Computed values

[r2SCAN+U+rVV10] CsNaFe2I8 in P-3, #147: effective mass of holes in the a–b plane = 3.9 m_e, effective hole mass along the crystallographic c axis = 4.9 m_e
[r2SCAN meta-GGA] PbCu3V2O8Cl2 in Ibam, #72: hole effective mass along the b axis = 0.70 m_e, effective hole mass along the crystallographic c axis = 4.0 m_e, hole effective mass along the a axis = 4.0 m_e
[r2SCAN+rVV10] FrAlPo2 in C2/c, #15: hole eff. mass (3° from a) = 0.55 m_e, valence-band hole effective mass at an angle of 3° to the reciprocal axis c* = 0.84 m_e, hole effective mass along the b axis = 1.8 m_e
[r2SCAN meta-GGA] Mg4Nb2O9 in P-3c1, #165: effective mass of holes in the a–b plane = 2.6 m_e, effective hole mass along the crystallographic c axis = 7.6 m_e
[r2SCAN+rVV10] BiF4 in I4/mmm, #139: effective mass of holes in the a–b plane = 1.2 m_e
[r2SCAN+U] CoMnO3 in C2/m: hole effective mass along the b axis = 2.5 m_e, m* of holes at 3° from the c-axis = 4.1 m_e, hole effective mass at 3° from the a* axis = 12 m_e
[r2SCAN meta-GGA] SrYAgSeS2 in Cmcm, #63: hole effective mass along the a axis = 0.71 m_e, effective hole mass along the crystallographic c axis = 0.74 m_e, hole effective mass along the b axis = 4.3 m_e
[r2SCAN+rVV10] SrTeS3 in Pnma, #62: effective hole mass along the crystallographic c axis = 0.56 m_e, hole effective mass along the b axis = 0.65 m_e, hole effective mass along the a axis = 3.4 m_e
[r2SCAN+rVV10] RbAgBeBr4 in P21/m, #11: hole effective mass along the b axis = 0.80 m_e, hole mass 2° off [10−1] = 29 m_e
[r2SCAN+rVV10] C7H7N3 in Pca21, #29: hole effective mass along the b axis = 2.7 m_e, effective hole mass along the crystallographic c axis = 2.8 m_e, hole effective mass along the a axis = 20 m_e
[r2SCAN+rVV10] Mg2Cd3TeS4 in I-4m2, #119: effective mass of holes in the a–b plane = 0.39 m_e
[r2SCAN+rVV10] C12H18NiO4 in P-1, #2: hole eff. mass (9° from a) = 1.7 m_e, m* of holes at 7° from the c-axis = 5.4 m_e
[r2SCAN meta-GGA] BaAlGeH in P3m1: effective mass of holes in the a–b plane = 0.54 m_e, effective hole mass along the crystallographic c axis = 1.5 m_e
[r2SCAN meta-GGA] KCa2Ta3O10 in P4/mmm, #123: effective mass of holes in the a–b plane = 2.3 m_e
[r2SCAN meta-GGA] K4PbO4 in P-1, #2: effective mass of holes at 18° to the b-axis = 22 m_e, hole mass 13° off [11−1] = 23 m_e, hole mass 23° off [1−11] = 35 m_e
[r2SCAN+U+rVV10] CsErMnCl6 in P312, #149: effective mass of holes in the a–b plane = 9.9 m_e, effective hole mass along the crystallographic c axis = 18 m_e